Calculated properties

| Formula | Space group | Case | Functional | Result |
|---|---|---|---|---|
| AgAl₂Se₄ | I4̄ | - | r2SCAN+rVV10 | magnetization M 0.12 μB/atom |
| FrPbF₅ | Imma | - | r2SCAN | E_hull 0.0 meV atom⁻¹; ρ 5.49 g/cm3; formation energy with SOC -2.379 eV atom⁻¹ |
| CsLaTeCl₂ | Cmcm | - | HSE06 | calculated Eg^dir 1.88 eV; calculated band gap with SOC 1.58 eV; calculated Eg^dir (with SOC) 1.58 eV |
| La₃Os₂O₁₀ | C2/m | (001) face, top layer O, then La, from the bulk band edges | HSE06 | surface EA 3.66 eV |